{"formula": "NdCo4B4", "sg": "P42/n", "xc": "r2SCAN+rVV10", "largest principal plasma frequency [eV]": 2.63, "plasma frequency ratio (largest/intermediate)": 2.3}
{"formula": "Zr3O", "sg": "R32", "xc": "r2SCAN+rVV10", "largest principal plasma frequency [eV]": 2.21, "plasma frequency ratio (largest/intermediate)": 1.6}
{"formula": "PtTaTe5", "sg": "Cmcm, no. 63", "xc": "r2SCAN+rVV10", "largest principal plasma frequency [eV]": 4.22, "plasma frequency ratio (largest/intermediate)": 1.4}